{"formula": "amorphous NbO (atomic ratio Nb:O = 28.6:71.4)", "case": "H_{O}, site-averaged", "xc": "HSE06", "remark": "this method failed its lab check; a learned potential made the glass; the carrier often lies away from the defect", "trap level Et − Ev (+/−) [eV]": 3.86, "trap depth Ec − Et (+/−) [eV]": 0.45}
{"formula": "monoclinic Sr2GeO4", "sg": "P21/c, #14", "case": "Cl_{O}, 4e (0.14, 0.17, 0.14)", "xc": "HSE06", "trap level Et − Ev (+/−) [eV]": 4.40, "trap depth Ec − Et (+/−) [eV]": 1.13}
{"formula": "monoclinic Ti5BaO11", "sg": "P21/c, #14", "case": "Ti_{i}", "xc": "r²SCAN with HSE06 band edges", "remark": "further charges may be stable", "trap level Et − Ev (4+/3+) [eV]": 3.37, "trap depth Ec − Et (4+/3+) [eV]": 0.92, "trap level Et − Ev (3+/+) [eV]": 3.69, "trap level Et − Ev (+/0) [eV]": 3.76, "trap depth Ec − Et (+/0) [eV]": 0.53}
{"formula": "monoclinic MgSrP3O2N5", "sg": "P21/c, #14", "case": "V_{O}, 4e (0.28, 0.55, 0.45)", "xc": "r²SCAN with HSE06 band edges", "remark": "further charges may be stable", "trap level Et − Ev (2+/+) [eV]": 1.39, "trap depth Ec − Et (2+/+) [eV]": 4.22, "trap level Et − Ev (+/0) [eV]": 1.42, "trap depth Ec − Et (+/0) [eV]": 4.20}
{"formula": "monoclinic HfI4", "sg": "C2/c, #15", "case": "Nb_{Hf}", "xc": "r²SCAN+rVV10 with HSE06 band edges", "remark": "further charges may be stable", "trap level Et − Ev (+/0) [eV]": 0.96, "trap depth Ec − Et (+/0) [eV]": 1.91, "trap level Et − Ev (0/−) [eV]": 1.97, "trap depth Ec − Et (0/−) [eV]": 0.90}
{"formula": "orthorhombic Bi3B5O12", "sg": "Pnma, #62", "case": "N_{O}, Wyckoff position 4c at (0.28, 0.25, 0.55)", "xc": "HSE06", "trap level Et − Ev (3+/2+) [eV]": 0.09, "trap depth Ec − Et (3+/2+) [eV]": 4.61, "trap level Et − Ev (2+/+) [eV]": 1.36, "trap depth Ec − Et (2+/+) [eV]": 3.34, "trap level Et − Ev (+/−) [eV]": 1.43, "trap depth Ec − Et (+/−) [eV]": 3.27}
{"formula": "NiAs-type MgTe", "sg": "P63/mmc", "case": "interstitial Li", "xc": "r²SCAN+rVV10 with HSE06 band edges", "trap level Et − Ev (+/0) [eV]": 1.50, "trap depth Ec − Et (+/0) [eV]": 0.01}
{"formula": "amorphous AlN (atomic ratio Al:N = 50:50)", "case": "P_{Al}, site-averaged", "xc": "HSE06", "remark": "this method failed its lab check in oxides; a learned potential made the glass; the carrier often lies away from the defect", "trap level Et − Ev (0/−) [eV]": 3.04, "trap depth Ec − Et (0/−) [eV]": 0.48}